Calculated properties

ScInSn [P21/c, monoclinic]; DFT-r2SCAN; ρλ product along the least favorable axis 30.0 ×10⁻¹⁶ Ω m²
Au2AlSn [P21/m, monoclinic]; DFT-r2SCAN; ρλ product along the least favorable axis 15.9 ×10⁻¹⁶ Ω m²
Pd6CuGa [P4/mmm, tetragonal]; DFT-r2SCAN; ρλ product along the least favorable axis 8.47 ×10⁻¹⁶ Ω m²
VAlGe [P4/nmm, tetragonal]; DFT-r2SCAN; ρλ product along the least favorable axis 42.3 ×10⁻¹⁶ Ω m²
Cs5Au2HCl [Cmcm]; r2SCAN+rVV10; ρλ product along the least favorable axis 233 ×10⁻¹⁶ Ω m²
Zr2Ti2Co [C2/m, monoclinic]; DFT-r2SCAN; ρλ product along the least favorable axis 29.6 ×10⁻¹⁶ Ω m²
La2Pd5Al3 [Ibam, orthorhombic]; DFT-r2SCAN; ρλ product along the least favorable axis 22.3 ×10⁻¹⁶ Ω m²
Ba3In3Ga8 [Immm, orthorhombic]; DFT-r2SCAN; ρλ product along the least favorable axis 32.3 ×10⁻¹⁶ Ω m²